DFT results

CsCl-type LaAg was studied in vdW-DF2, where its formation energy equals -0.38 eV per atom.

Within r²SCAN, CaAg2In (P6_3/mmc, no. 194) is found to have a formation energy of -0.33 eV per atom.

Within r²SCAN, FeRh9Pt2 (P4/mmm) is found to have a formation energy of -0.05 eV per atom.

Cs3MoF8 (Cmc21) was studied in r²SCAN+U, where its formation energy equals -2.94 eV per atom.